[HSE06] CrRhBr6 (space group C2): size of the largest magnetic moment inside any chromium atomic sphere = 2.91 Bohr magnetons
[HSE06] RbTiCl3 (space group C2/m): size of the largest magnetic moment inside any titanium atomic sphere = 1.59 Bohr magnetons
[HSE06] KSrMnBr5 (space group C2/c): size of the largest magnetic moment inside any manganese atomic sphere = 4.44 Bohr magnetons
[HSE06] CsRb2AgF5 (space group Immm): size of the largest magnetic moment inside any silver atomic sphere = 0.63 Bohr magnetons
[HSE06] Cr3B7O13Cl (space group F-43c): size of the largest magnetic moment inside any chromium atomic sphere = 3.17 Bohr magnetons
[HSE06] C26H18Br2Cl2CuN4O6S2 (space group P-1): size of the largest magnetic moment inside any copper atomic sphere = 0.70 Bohr magnetons
[HSE06] K4VBr6 (space group R-3c): size of the largest magnetic moment inside any vanadium atomic sphere = 2.61 Bohr magnetons
[HSE06] LiCeP4O12 (space group C2/c): size of the largest magnetic moment inside any cerium atomic sphere = 0.95 Bohr magnetons